First-principles data

Q: What does r2SCAN+rVV10 give for C$_{26}$H$_{18}$I$_{2}$N$_{2}$Pd [P$\bar{1}$]?
A: The splitting of the top two valence bands is 0.02 eV.

Q: What does r2SCAN give for Cu$_{2}$SrSe$_{2}$ [Fddd]?
A: The splitting of the top two valence bands is 0.21 eV.